At the DFT-r2SCAN level, Al$_{6}$As$_{5}$Sb [P3m1, #156] shows a crystallographic density D$_{x}$ of 3.808 g/cm^3, a mean nearest-neighbor separation of 2.479 Å, a lattice parameter a of 4.062 Å and a ⟨d⟩ from the Al site to its 4 NNs of 2.497 Å.
According to DFT-r2SCAN, BaVN$_{2}$ [Cmce, #64] (absolute temperature 600 K) has a phonon frequency below which 50% of the heat is carried of 73 cm⁻¹ and a phonon frequency below which 90% of the heat is carried of 369 cm⁻¹.
At the DFT-r2SCAN level, NaBa$_{2}$IO$_{6}$ [Fm-3m, #225] (absolute temperature 600 K) shows a median mean free path of heat-carrying phonons of 9.0 nm, a median speed of heat-carrying phonons of 2.6 km s⁻¹ and a thermal-conductivity-weighted median phonon lifetime of 4.1 ps.
According to r2SCAN-L, Hf$_{3}$SnO$_{8}$ [P-43m, #215] has a V/N of 11.0 Å3/atom.